Calculated properties

compound & space group & functional & result \\
\hline
KCdP & P6_3/mmc, #194 & LDA & volume of the conventional unit cell 153.8 Å³; number of atoms in the cell 6; volume per atom 25.64 Å³ \\
Ti2Ni3Pt3 & Pmmm, #47 & r²SCAN & volume of the conventional unit cell 106.4 Å³; number of formula units Z 1; volume per atom 13.30 Å³ \\
full-Heusler Co2FeAl & - & r²SCAN & volume of the conventional unit cell (Z = 4) 181.1 Å³ \\
Ti2V3Fe & R-3m, #166 & TM & volume of the conventional unit cell (hexagonal axes, 18 atoms) 252.2 Å³; volume per atom 14.01 Å³ \\
Sr2HfRuO6 & I4/m, #87 & PBEsol & volume of the conventional unit cell 253.4 Å³; number of formula units Z 2 \\
zincblende InBi & - & PBE & volume of the conventional unit cell (8 atoms) 321.9 Å³ \\
CsYF4 & Cmcm, #63 & r²SCAN & volume of the conventional unit cell (24 atoms) 528.7 Å³; volume per atom 22.03 Å³ \\
YPS4 & I4_1/acd, #142 & r²SCAN & volume of the conventional unit cell 2202 Å³; number of formula units Z 16 \\
ordered AgIn0.5Ga0.5F3 & C2/m, #12 & r²SCAN+SOC & volume of the conventional unit cell 275.0 Å³; number of atoms in the cell 20 \\
SrMn2Sb2 & P-3m1, #164 & PBE & volume of the conventional unit cell (Z = 1) 137.7 Å³; volume per atom 27.54 Å³ \\
RbLaIn4I8 & P1, #1 & r²SCAN+rVV10 & volume of the conventional unit cell 553.3 Å³; number of atoms in the cell 14 \\
CrGa2 & P6/mmm, #191 & PBEsol & volume of the conventional unit cell 43.52 Å³; number of formula units Z 1; volume per atom 14.51 Å³ \\